Simulation summary

BiAsN(001) in Cm, No. 8, top layer N, then N, Bi and As, from the bulk band edges; HSE06; surface ionization energy: 3.69 eV
Sc2AgZn16 in R3m, No. 160; r²SCAN; states at the Fermi level: 0.29 per eV per atom
RaCaMgAs2 in Cmc2_1, No. 36; r²SCAN+rVV10; formation energy: -1.26 eV/atom
NaTlCu12Al16Th2O48 in Fm-3, No. 202; r²SCAN; net magnetic moment: 0.00 μB/atom
SnSiSe3 in P2_1/c, No. 14, substitutional In on the Sn site, in the growth that favours it most; r²SCAN+rVV10 with HSE06 band edges; formation energy with Fermi level at valence band top (charge +1): 0.31 eV; formation energy with Fermi level at valence band top (charge 0): 0.88 eV; formation energy with Fermi level at valence band top (charge -1): 1.76 eV
orthorhombic Pd7Se4(010)/hexagonal BN(0001) Schottky contact; r²SCAN+rVV10 with HSE06 band edges (remark: this method failed a lab check: a barrier's change between two metals on one substrate); electron barrier: 2.97 eV; hole barrier: 2.54 eV
Y3BBi in Pm-3m, No. 221; r²SCAN+rVV10; electrons per atom (filled shells, Bi 6p): 3.8; band centre from the Fermi level (filled shells, Bi 6p): -3.24 eV
AgHg2AlTe4 in I-42m; HSE06; lowest optical phonon at the zone centre (negative if imaginary): 27.48 cm⁻¹
laitakarite (Bi4Se3), -2% biaxial strain in the (10-10) plane; HSE06+D3(BJ); calculated band gap: 0.00 eV
Sc6Ga2Al in Immm; r²SCAN; electrons per atom (filled shells, Sc 3d): 1.8; band centre from the Fermi level (filled shells, Sc 3d): -1.18 eV; electrons per atom (filled shells, Ga 4s): 1.2; band centre from the Fermi level (filled shells, Ga 4s): -6.53 eV; electrons per atom (filled shells, Ga 4p): 2.8; band centre from the Fermi level (filled shells, Ga 4p): -2.04 eV
Ra2In2O5 in Ima2, interstitial In, in the growth that favours it most; r²SCAN with HSE06 band edges (remark: further charges may be stable); formation energy with Fermi level at valence band top (charge +3): -2.38 eV
Y4CS2 in Cmmm; r²SCAN; density of states within about 0.4 eV of the Fermi level: 0.459 states/eV per atom
SrGeSe3 in C2/m; r²SCAN+rVV10 and r²SCAN; mean longitudinal polar phonon: 20 meV
petedunnite (CaZnSi2O6) in C2/c, Zn vacancy; r²SCAN with HSE06 band edges (remark: further charges may be stable); emission width at 300 K (electron capture at charge -1): 0.80 eV
germanium diiodide in P-3m1, No. 164, sheet, 2 layers; rev-vdW-DF2; cleavage energy: 0.22 J/m2
V2Ni3Ru in Cmmm, No. 65; r²SCAN; electrons per atom (filled shells, V 3d): 3.9; band centre from the Fermi level (filled shells, V 3d): -2.40 eV; electrons per atom (filled shells, Ni 3d): 8.8; band centre from the Fermi level (filled shells, Ni 3d): -2.39 eV; electrons per atom (filled shells, Ru 4d): 7.4; band centre from the Fermi level (filled shells, Ru 4d): -3.35 eV
tetragonal Hf5Te4(110)/cubic BP(110) Schottky contact; r²SCAN+rVV10 with HSE06 band edges (remark: this method failed a lab check: a barrier's change between two metals on one substrate); electron barrier: 1.34 eV; hole barrier: 0.605 eV
TiSnSe4 in P2/m, No. 10; r²SCAN+rVV10 (remark: metallic, and in good metals electrons carry most of the heat); bulk over shear modulus: 2.23; longitudinal sound speed: 3.17 km/s; transverse sound speed: 1.68 km/s; mean sound speed: 1.88 km/s; Debye temperature: 192 K; minimum lattice thermal conductivity: 0.43 W/(m K)
TlGeRuO6 in P312, No. 149; r²SCAN; nearest neighbours (Ge–O): 1.89 Å; nearest neighbours (Ru–O): 1.94 Å; nearest neighbours (Tl–O): 2.28 Å
strontium zinc tantalate(0001) in P-3m1, No. 164, top layer half a layer of Zn, then Sr, from the bulk band edges; r²SCAN; surface ionization energy: 4.84 eV
MgCd3SeS3 in Amm2; PBEsol (remark: doubtful); static dielectric constant: 9.3
cubic PaN(111)/trigonal InSiTe3(0001) Schottky contact; r²SCAN+rVV10 with HSE06 band edges (remark: this method failed a lab check: a barrier's change between two metals on one substrate); electron barrier: 0.01 eV; hole barrier: 0.87 eV
Pb4Hg2Se4TeS in Cm, No. 8, on the lattice of Cd4Hg2Se4TeS; HSE06; calculated band gap: 0.63 eV
CaMg8Ir4 in I4/mmm, No. 139; r²SCAN; states at Fermi level with spin-orbit coupling: 0.50 per eV per atom; cohesive energy with spin-orbit coupling: 3.52 eV/atom
Pt3Au3Te8 in R-3m, No. 166; r²SCAN+rVV10; mean Bader charge (Pt): -0.39 e; mean Bader charge (Au): -0.30 e; mean Bader charge (Te): 0.26 e
LaPdScTe3 in P2_1/m, No. 11; r²SCAN with spin–orbit coupling (remark: The undoped crystal's own electrons and holes change the coefficient by 10 μV/K or more up to 10²⁰ per cm³ at 300 K, up to 10²⁰ at 600 K and up to 10²⁰ at 900 K, and the second set's often at heavier doping and lower temperature too. Those values, of which some even have their sign reversed, hang on the overlap, and on giving electrons and holes the same relaxation time. r2SCAN can close a real gap. HSE06 gives these bands no gap); undoped Seebeck coefficient with scattering by density of states (300 K): -20 μV/K; undoped Seebeck coefficient with scattering by density of states (600 K): -23 μV/K; undoped Seebeck coefficient with scattering by density of states (900 K): -25 μV/K
Mg2TiAl5 in I4/mmm; r²SCAN; field gradient Vzz (Mg): -0.15 ×10²¹ V/m²; field gradient's asymmetry (Mg): 0.00; quadrupole coupling size (Mg): 0.719 MHz; highest NQR line (Mg): 0.216 MHz; field gradient Vzz (Ti): -2.50 ×10²¹ V/m²; field gradient's asymmetry (Ti): 0.00
ScHfRuCu in P4mm, No. 99; r²SCAN; electrons per atom (filled shells, Cu 3d): 9.6; band centre from the Fermi level (filled shells, Cu 3d): -3.44 eV
SrAsH in P2_1/m, No. 11; PBEsol+SOC; lowest optical phonon at the zone centre (negative if imaginary): 60.35 cm⁻¹
Sr3ZrO5 in P-4n2; r²SCAN; formation energy: -3.27 eV/atom
Fd-3m ZnAl2O4(110) on Cmc21 BaZnF4(010); r²SCAN+rVV10 with HSE06 band edges; valence offset (film less substrate): 2.18 eV; conduction offset (film less substrate): 1.05 eV
V3Ga2N in P4_132, No. 213; r²SCAN+DMFT at 600 K with a fixed double counting, paramagnetic; paramagnet's gap by DMFT: 0.0 eV; mass enhancement by DMFT: 1.29